Computed values

Crystal, Space group, System, Functional, Remark, Result
amorphous Zn66Hf17Sn17 oxide, -, -, r2SCAN+rVV10, a learned potential made the glass, vibrational entropy at 300 K 2.66 k_B per atom; zero-point energy 61.4 meV/atom
Ba2PdAu4Ge3, No. 115, -, r2SCAN, -, energy above hull 91 meV/atom; cohesive energy 3.86 eV/atom; states at Fermi level 0.47 per eV per atom; unenhanced Sommerfeld coefficient 11.2 mJ/(mol K²); density 10.16 g/cm³; formation energy with spin-orbit coupling -0.525 eV/atom
Au6In2Sb, No. 164, -, r2SCAN, -, energy above hull 51 meV/atom; cohesive energy 3.18 eV/atom; states at Fermi level 0.36 per eV per atom; unenhanced Sommerfeld coefficient 7.74 mJ/(mol K²); density 13.53 g/cm³; formation energy with spin-orbit coupling -0.080 eV/atom
LuPtGa, Pnma, -, r2SCAN, -, energy above hull 0.0 meV/atom; cohesive energy 5.47 eV/atom; states at Fermi level 0.44 per eV per atom; unenhanced Sommerfeld coefficient 3.12 mJ/(mol K²); density 13.13 g/cm³; formation energy with spin-orbit coupling -1.179 eV/atom
Y7PdSe5, Cmcm, -, r2SCAN+rVV10, -, energy above hull 13 meV/atom; cohesive energy 5.44 eV/atom; states at Fermi level 0.44 per eV per atom; unenhanced Sommerfeld coefficient 13.4 mJ/(mol K²); density 5.83 g/cm³
KSb(PO4)2, No. 148, -, r2SCAN, -, isochoric heat capacity (50 K) 38 J/(mol K); isochoric heat capacity (100 K) 88 J/(mol K); isochoric heat capacity (200 K) 156 J/(mol K); isochoric heat capacity (298 K) 198 J/(mol K); isochoric heat capacity (600 K) 259 J/(mol K); isochoric heat capacity (1000 K) 283 J/(mol K)
YCoC2, No. 38, -, first-order quasi-harmonic phonons in HSE06 (with r2SCAN's k-mesh correction), -, mean linear thermal expansion at 300 K by HSE06 7.1 10⁻⁶/K; mean linear thermal expansion from 300 to 1000 K by HSE06 8.4 10⁻⁶/K; mean Grüneisen parameter at 300 K by HSE06 1.41; thermal pressure coefficient at 300 K by HSE06 3.60 MPa/K; Reuss bulk modulus at 300 K by HSE06 165.9 GPa; heat capacity at constant pressure at 300 K by HSE06 73.6 J/(mol K)
TiCoGa5, P4/mmm, -, r2SCAN, -, energy above hull 0.0 meV/atom; cohesive energy 3.69 eV/atom; states at Fermi level 0.35 per eV per atom; unenhanced Sommerfeld coefficient 5.81 mJ/(mol K²); density 7.24 g/cm³
MnB4, Pnnm, +1.5% uniaxial strain along [100], PBEsol+DMFT, -, electronic heat capacity coefficient γ 8.310 mJ/(mol K²)
Y3Rh2In, No. 123, -, r2SCAN, -, energy above hull 29 meV/atom; cohesive energy 5.06 eV/atom; states at Fermi level 0.48 per eV per atom; unenhanced Sommerfeld coefficient 6.84 mJ/(mol K²); density 7.32 g/cm³
Ba2Pt4GaSn3, No. 115, -, r2SCAN, -, energy above hull 39 meV/atom; cohesive energy 4.79 eV/atom; states at Fermi level 0.60 per eV per atom; unenhanced Sommerfeld coefficient 14.0 mJ/(mol K²); density 10.43 g/cm³; formation energy with spin-orbit coupling -0.812 eV/atom
"amorphous boron silicon oxynitride (Si/(B+Si) = 0.44, N/(N+O) = 0.06)", -, -, r2SCAN+rVV10, a learned potential made the glass, vibrational entropy at 300 K 1.60 k_B per atom; zero-point energy 119 meV/atom